Computed values

1. intermetallic TiW₂Al₅ (space group P4/mmm, no. 123): BEEF-vdW mean atomic volume 15.4 Å³/atom
2. palladium iridium selenide PdIrSe₆ (space group P-1, no. 2): r²SCAN+rVV10 VB1–VB2 splitting in the spin channel of the VBM 0.25 eV
3. CaAg2Sn2 (space group I4/mmm): r²SCAN λ at the reflectance dip 700 nm, reflectivity at the dip wavelength 40 %
4. pyrochlore Ni₂Hg₂OF₆: r²SCAN+U max. atomic-sphere spin moment ms 1.74 μ_B, average spin splitting in the highest 1 eV of occupied states 0.041 eV, mean spin splitting ⟨ΔEs⟩ of the empty bands (lowest 1 eV) 0.003 eV, ΔE (lowest non-altermagnetic order minus lowest altermagnetic order) 0.3 meV per magnetic atom
5. LaNiBN (space group P4/nmm), (100) surface, ending in LaNiBN over LaNiBN: r²SCAN surface relaxation Δz of the outer La atoms (relative to the slab center, outward positive) -0.01 angstrom, surface relaxation Δz of the outer Ni atoms (relative to the slab center, outward positive) -0.26 angstrom, surface relaxation Δz of the outer B atoms (relative to the slab center, outward positive) -0.09 angstrom, surface relaxation Δz of the outer N atoms (relative to the slab center, outward positive) -0.10 angstrom
6. Nb2Pd3 (space group Immm): vdW-DF2 heat of formation -0.29 eV/atom
7. Tl2CdCoF6 (space group R-3m): r²SCAN+U nearest-neighbour Co–F distance 2.04 angstrom, nearest-neighbour Cd–F distance 2.22 angstrom, nearest-neighbour Tl–F distance 2.97 angstrom
8. cesium scandium chromium telluride Cs₃Sc₂CrTe₆ (space group C2/m, no. 12): r²SCAN+rVV10 hole mass along the a-axis 0.32 m_0, hole effective mass along the b axis 0.36 m_0, mh* (⊥ ab plane) 3.6 m_0
9. intermetallic Sc₈Co₂Sn (space group C2/m, no. 12): r²SCAN (remark: elastically unstable) stiffness coefficient c46 16.5 GPa
10. C₆H₁₆Ag₂Br₄N₂ (space group P2₁/c, no. 14): r²SCAN+SOC valence-band spin splitting Δv 0.00 meV, VB spin-splitting coefficient α 0.00 eV Å, CB spin splitting 0.00 meV, k-linear conduction-band spin-splitting coefficient 0.00 eV Å
11. HgZn3Te4 (space group Pmn21), Hg vacancy: r²SCAN+rVV10 with HSE06 band edges (remark: further charges may be stable) number of unpaired electrons per defect of charge 0 0.00, number of unpaired electrons per defect of charge -1 1, number of unpaired electrons per defect of charge -2 0.00
12. rubidium sodium arsenide Rb₂NaAs (space group P6₃/mmc, no. 194), (10-10) surface plane, 9.3 Å thin film: GGA-PBEsol E_surf 0.35 J/m²
13. barium gallium selenide BaGa₂Se₄ (space group Cccm, no. 66), self-trapped hole (STH): r²SCAN+rVV10 (remark: no self-trapped carrier was found) stabilisation energy of the self-trapped state 0.00 eV
14. intermetallic Ti₃Zn (space group Pmmn, no. 59): r²SCAN color coordinate L* 80, CIELAB a* 0.00, CIELAB b* (+ yellow, − blue) 2, colour coordinate C* (CIELAB) 2
15. Li₂Na₃I₃Br₂ (space group I4/mmm, no. 139): r²SCAN+rVV10 E_hull 37 meV per atom, cohesive energy per atom 2.94 eV/atom, density 3.50 g/cm^3, formation enthalpy with spin-orbit coupling -1.531 eV/atom
16. magnesium niobium oxide Mg₄Nb₆O₁₉ (space group I23, no. 197): HSE calculated E_gap 3.84 eV
17. silver cadmium indium sulfide AgCd₂InS₄ (space group I-42m, no. 121), Mn substituting for In, in the growth regime where the defect forms most readily: r²SCAN+rVV10 with HSE06 band edges defect formation energy ΔHD,q (q = -1, EF = EV) 1.41 eV
18. manganese aluminum silicide MnAl₂Si (space group P6₃/mmc, no. 194): r²SCAN (remark: The state that began with all its spins parallel has lost its moments, and lies 12 meV per spin above this order in r2SCAN, which is far less than parallel spins do in the model. So its spins don't follow the model, and none of these values can be relied on) average spin moment ms per Mn site including the moments it induces 0.62 μ_B
19. Tl2US3 (space group P21/m): r²SCAN+rVV10 shifted to the HSE06 gap calculated absorption onset relative to the band gap 0.11 eV, photon energy at which the direct absorption coefficient reaches 10 μm⁻¹ 3.01 eV, direct optical absorption coefficient α at λ = 589 nm 0.00 per μm, maximum theoretical PV efficiency for a 0.5-micrometer-thick absorber (direct absorption only) 15.8 %
20. cobalt platinum nickel silicide CoPt₄Ni₃Si₄ (space group Pm, no. 6), biaxially strained by +3% in the (001) plane, cell otherwise fixed: SevenNet-0 (machine-learned potential) E_strained − E_unstrained 28.80 meV per atom, average in-plane stress (tensile positive) 10.89 GPa
21. titanium nickel gallium nitride Ti₄NiGaN₂ (space group P-6m2, no. 187): PET-OMat-S (machine-learned potential) mean atomic volume 12.5 Å³/atom
22. strontium lanthanum gallium oxide Sr₂LaGaO (space group P4/mmm, no. 123): r²SCAN+rVV10 mean atomic volume 25.7 Å³/atom
23. rhombohedral Bi2Te3 (space group R-3m), temperature: 600, bands: hse06, carriers: holes, doping: 19: perturbation theory (r²SCAN) electronic relative permittivity εel provided to AMSET 24.1
24. lithium strontium titanium fluoride LiSrTiF₆ (space group Cc, no. 9): r²SCAN+U shifted to the HSE06 gap static index of refraction (electronic only) 1.46, high-frequency dielectric constant 2.12, refractive index at 589 nm 1.47, birefringence in the long-wavelength limit 0.006, birefringence at 589 nm 0.006, Abbe no. 79
25. intermetallic Ca₄SnBi₂ (space group C2/m, no. 12): r²SCAN+rVV10 n(Sn 5s) per atom summed over filled states 1.7, occupied Sn 5s band center relative to the Fermi level -7.20 eV, n(Sn 5p) per atom summed over filled states 4.0, occupied Sn 5p band center relative to the Fermi level -1.64 eV, n(Bi 6s) per atom summed over filled states 1.8, occupied Bi 6s band center relative to the Fermi level -10.91 eV
26. C₉H₁₁Br₂NO₅ (space group P-1, no. 2): HSE calculated E_gap 4.25 eV
27. C₁₅H₁₄O₂S (space group P-1, no. 2): r²SCAN+rVV10 calculated direct band gap 2.09 eV
28. BiScO3 (space group C2/c): r²SCAN elastic shear modulus 61.6 GPa, modulus of elasticity in tension 153 GPa, Poisson's ratio (μ) 0.24, density 7.28 g/cm^3, B 94.5 GPa, elastic anisotropy index Aᵁ 0.18
29. intermetallic Ag₉GaAl₂ (space group P4/mmm, no. 123): r²SCAN interband contribution to ε2 at 3 eV 5.1, interband contribution to ε2 at 5 eV 4.1
30. lanthanum americium bromide LaAmBr₄ (space group C2/c, no. 15): r²SCAN+rVV10 E_hull 0.0 meV per atom, cohesive energy per atom 4.22 eV/atom, density 6.29 g/cm^3, formation enthalpy with spin-orbit coupling -2.041 eV/atom
31. cubic SrZrO₃(100)/monoclinic Al₂O₃(100) junction: r²SCAN+rVV10 with HSE06 band edges valence-band offset (SrZrO₃ minus Al₂O₃) 0.46 eV, conduction-band offset (SrZrO₃ minus Al₂O₃) -1.33 eV
32. Ta5AuS (space group F-43m): r²SCAN bulk modulus B0 199 GPa